crystal & space group & functional & vibrational free energy (50 K) [meV/atom] & vibrational free energy (100 K) [meV/atom] & vibrational free energy (200 K) [meV/atom] & vibrational free energy (298 K) [meV/atom] & vibrational free energy (600 K) [meV/atom] & vibrational free energy (1000 K) [meV/atom] \\
\hline
ordered Cd$_{0.25}$Zn$_{0.75}$Se & Amm2 & r2SCAN+rVV10 & 26 & 21 & -2 & -36 & -184 & -440 \\
gallium selenide (GaSe) & C2/m & r2SCAN+rVV10 & 29 & 25 & 4 & -28 & -168 & -413 \\